{"compound": "rhombohedral cesium copper phosphide CsCu4P2", "space_group": "R-3m", "method": "r2SCAN", "E_form [eV atom⁻¹]": -0.24}
{"compound": "monoclinic cesium tin oxide Cs2Sn2O3", "space_group": "P21", "method": "r2SCAN", "E_form [eV atom⁻¹]": -1.54}
{"compound": "monoclinic copper ditelluride", "space_group": "C2/m", "method": "r2SCAN+rVV10", "E_form [eV atom⁻¹]": -0.02}
{"compound": "monoclinic MgNbC2O5", "space_group": "C2/m", "method": "r2SCAN+rVV10", "E_form [eV atom⁻¹]": -2.00}
{"compound": "Gd2OBr2", "space_group": "P-3m1", "method": "r2SCAN+rVV10", "E_form [eV atom⁻¹]": -2.35}
{"compound": "tetragonal K3BiCo2W2O12", "space_group": "P42/nnm", "method": "r2SCAN+U", "E_form [eV atom⁻¹]": -1.81}
{"compound": "tetragonal palladium copper hydride Pd2CuH2", "space_group": "I4/mmm", "method": "r2SCAN", "E_form [eV atom⁻¹]": -0.08}
{"compound": "trigonal Ti5B4N3", "space_group": "P-3m1", "method": "r2SCAN", "E_form [eV atom⁻¹]": -1.50}
{"compound": "Os2B3", "space_group": "Cmcm", "method": "r2SCAN", "E_form [eV atom⁻¹]": 0.41}
{"compound": "rhombohedral aluminium carbide", "space_group": "R-3m", "experiment": "formation enthalpy -215.8 kJ/mol (298 K)", "method": "HSE06", "E_form [eV atom⁻¹]": -0.18}
{"compound": "cubic titanium manganese ruthenium antimonide TiMnRuSb", "space_group": "F-43m", "method": "r2SCAN", "E_form [eV atom⁻¹]": -0.33}
{"compound": "orthorhombic aluminum gallium nitride Al2GaN3", "space_group": "Immm", "method": "AM05", "remark": "doubtful: it includes the strain energy of another functional's geometry", "E_form [eV atom⁻¹]": -0.85}
{"compound": "tetragonal sodium iron nitride NaFe3N", "space_group": "P4mm", "method": "r2SCAN", "E_form [eV atom⁻¹]": 0.28}
{"compound": "orthorhombic potassium lanthanum aluminum fluoride KLaAlF7", "space_group": "P212121", "method": "r2SCANh", "E_form [eV atom⁻¹]": -4.02}
{"compound": "HfNbF6", "space_group": "Fm-3m", "method": "r2SCAN", "E_form [eV atom⁻¹]": -3.38}
{"compound": "rhombohedral LaHBr", "space_group": "R-3m", "method": "vdW-DF-cx", "E_form [eV atom⁻¹]": -1.29}